{"formula": "Y₂Sc₂Rh", "sg": "No. 15", "xc": "r²SCAN", "energy above hull (E_hull) [meV atom⁻¹]": 79, "atomization energy per atom [eV/atom]": 4.71, "density of states at the Fermi level [per eV per atom]": 0.96, "bare linear specific-heat coefficient γ_b [mJ/(mol K²)]": 11.30, "D_calc [g/cm^3]": 4.80}
{"formula": "LiHfAu", "sg": "No. 129", "xc": "r²SCAN", "energy above hull (E_hull) [meV atom⁻¹]": 0.0, "atomization energy per atom [eV/atom]": 4.25, "density of states at the Fermi level [per eV per atom]": 0.57, "bare linear specific-heat coefficient γ_b [mJ/(mol K²)]": 4.05, "D_calc [g/cm^3]": 11.95, "spin-orbit-corrected formation energy per atom [eV/atom]": -0.480}
{"formula": "La₆RuTe₅", "sg": "No. 12", "xc": "r2SCAN+rVV10", "energy above hull (E_hull) [meV atom⁻¹]": 0.0, "atomization energy per atom [eV/atom]": 5.30, "density of states at the Fermi level [per eV per atom]": 0.47, "bare linear specific-heat coefficient γ_b [mJ/(mol K²)]": 13.3, "D_calc [g/cm^3]": 6.52, "spin-orbit-corrected formation energy per atom [eV/atom]": -1.581}
{"formula": "CaLa3Sn12", "sg": "P4/mmm", "xc": "r²SCAN", "energy above hull (E_hull) [meV atom⁻¹]": 15, "atomization energy per atom [eV/atom]": 3.82, "density of states at the Fermi level [per eV per atom]": 0.57, "bare linear specific-heat coefficient γ_b [mJ/(mol K²)]": 21.6, "D_calc [g/cm^3]": 7.13, "spin-orbit-corrected formation energy per atom [eV/atom]": -0.508}